compound; space group; functional; result
MgZnO2; Cm; DFT (PBE); "unit cell volume 237.7 Å³; number of formula units Z 6"
Zn₈Cd₈OSe₇S₈; P1, no. 1; DFT (r2SCAN); "unit cell volume 737.0 Å³; number of formula units Z 1"
Zn₂MgSSe₂; P3m1, no. 156; DFT (r2SCAN); "unit cell volume 136.5 Å³; number of formula units Z 1"
MnNbRb₂F₆; Fm-3m, no. 225; MACE-MPA-0 (machine-learned potential); "unit cell volume 695.2 Å³; number of formula units Z 4"
FeN₄; Fd-3m, no. 227; DFT (r2SCAN); "unit cell volume 1381 Å³; number of formula units Z 8; volume per atom 34.52 Å³"
InCuSiTe₄; I-4, no. 82; hybrid DFT (HSE06); "unit cell volume (14 atoms) 446.1 Å³; volume per atom 31.86 Å³"
Nb2Os5SnB2; P4/mbm; DFT (PBE); unit cell volume (20 atoms) 277.8 Å³
KHF₂; R-3m, no. 166; SCAN+rVV10; "unit cell volume (hexagonal axes) 198.0 Å³; number of formula units Z 3; volume per atom 16.50 Å³"
Ga2S3; Cmc21; r2SCAN+D3(BJ); unit cell volume (Z = 4) 399.1 Å³
Fe3Co2Mn; P4/mmm; PET-OMat-S (machine-learned potential); "unit cell volume 68.10 Å³; number of formula units Z 1"
InGa₂N₃; C2/m, no. 12; SevenNet-0 (machine-learned potential); unit cell volume (24 atoms) 268.5 Å³
orthorhombic GeSe; -; vdW-DF3-opt2; "unit cell volume 186.1 Å³; number of atoms in the cell 8"